BaThN2 (P63/mmc) was studied in r2SCAN, where its net magnetic moment equals 0.00 μB per formula unit.